First-principles data

Within r2SCAN, tetragonal Ca-Ni-Pt-Sn compound Ca₂NiPt₃Sn₄ (P4̄m2, tetragonal) is found to have an energy above hull of 79 meV/atom, a cohesive energy of 4.58 eV/atom, a states at Fermi level of 0.44 per eV per atom, an unenhanced Sommerfeld coefficient of 10.4 mJ/(mol K²), a density of 9.13 g/cm³ and a formation energy with spin-orbit coupling of -0.674 eV/atom.
orthorhombic molybdenum iron arsenide MoFeAs (Pnma, orthorhombic) was studied in r2SCAN, where its energy above hull equals 197 meV/atom, its cohesive energy equals 4.40 eV/atom, its states at Fermi level equals 0.51 per eV per atom, its unenhanced Sommerfeld coefficient equals 3.63 mJ/(mol K²) and its density equals 9.24 g/cm³.
rock-salt ScAs (Fm-3m) (at: L) was studied in r2SCAN, harmonic, at constant volume, where its harmonic heat capacity at 298 K by r2SCAN equals 46.4 J/(mol K).
Ti3Te4 (C2/m) was studied in PBEsol+DMFT, where its electronic heat capacity coefficient γ equals 21.189 mJ/(mol K²).
Within r2SCAN, WIrZn (P4/nmm) is found to have an energy above hull of 47 meV/atom, a cohesive energy of 5.73 eV/atom, a states at Fermi level of 0.31 per eV per atom, an unenhanced Sommerfeld coefficient of 2.16 mJ/(mol K²), a density of 16.81 g/cm³ and a formation energy with spin-orbit coupling of -0.197 eV/atom.
Within r2SCAN+rVV10, orthorhombic strontium calcium zinc arsenide SrCaZnAs₂ (Cmc2₁, orthorhombic) is found to have an isochoric heat capacity (50 K) of 42.0 J/(mol K), an isochoric heat capacity (100 K) of 86.5 J/(mol K), an isochoric heat capacity (200 K) of 113.0 J/(mol K), an isochoric heat capacity (298 K) of 119.0 J/(mol K), an isochoric heat capacity (600 K) of 123.5 J/(mol K) and an isochoric heat capacity (1000 K) of 124.0 J/(mol K).
orthorhombic ScB₂C₂ (Pbam, orthorhombic) was studied in r2SCAN, where its energy above hull equals 4 meV/atom, its cohesive energy equals 6.87 eV/atom, its states at Fermi level equals 0.18 per eV per atom, its unenhanced Sommerfeld coefficient equals 2.15 mJ/(mol K²) and its density equals 3.26 g/cm³. Experimentally, ScB2C2 (Pbam) has a density of 3.35 g/cm³ (from unit cell).
Within r2SCAN, tetragonal Sr-Mg-In-Sn compound SrMg₂InSn (I4mm, tetragonal) is found to have an energy above hull of 0.0 meV/atom, a cohesive energy of 2.65 eV/atom, a states at Fermi level of 0.24 per eV per atom, an unenhanced Sommerfeld coefficient of 2.80 mJ/(mol K²), a density of 4.40 g/cm³ and a formation energy with spin-orbit coupling of -0.479 eV/atom.
Zr3IrCoNiAl3 (P-6) was studied in PBEsol+DMFT, where its electronic heat capacity coefficient γ equals 11.646 mJ/(mol K²).
Within r2SCAN, ScTiNiCu (F-43m) is found to have an energy above hull of 104 meV/atom, a cohesive energy of 4.55 eV/atom, a states at Fermi level of 0.91 per eV per atom, an unenhanced Sommerfeld coefficient of 8.56 mJ/(mol K²) and a density of 5.96 g/cm³.
Within PBEsol+DMFT, cubic titanium silicide Ti₃Si (Fm3̄m, cubic) is found to have an electronic heat capacity coefficient γ of 33.212 mJ/(mol K²).
Within r2SCAN, monoclinic In-Ga-Sn compound In₃Ga₂Sn₂ (C2/m, monoclinic) is found to have an energy above hull of 85 meV/atom, a cohesive energy of 2.69 eV/atom, a states at Fermi level of 0.40 per eV per atom, an unenhanced Sommerfeld coefficient of 6.51 mJ/(mol K²), a density of 6.86 g/cm³ and a formation energy with spin-orbit coupling of 0.086 eV/atom.